At the PBEsol level, substitutional selenium on the oxygen site (5-fold site) in Sr2PbO4-type Cd2SnO4 (site fraction 1/16) shows a theoretical E_gap (HOMO-LUMO) of 0.000 eV.
At the HSE06 level, a neutral O vacancy in K2CrOF5 in C2/c (36-atom cell) shows a theoretical E_gap (HOMO-LUMO) of 2.391 eV, a net spin magnetization integrated over the cell of 6 μB and a maximum atom-resolved spin moment of 2.492 μB.
According to HSE06, substitutional arsenic on the sulfur site (site 1 of 5) in Cd2Zn5S5Te2 in #160 (site fraction 1/15) has a theoretical E_gap (HOMO-LUMO) of 0.000 eV.
At the PBEsol level, a neutral strontium vacancy in SrGe2 in #166 (24-atom host supercell) shows a theoretical E_gap (HOMO-LUMO) of 0.000 eV.